First-principles data

With GGA-PBEsol, we obtain for RuIr3Co2 (P-1) (remark: not the ground state) a total spin moment of 2.22 μB per formula unit.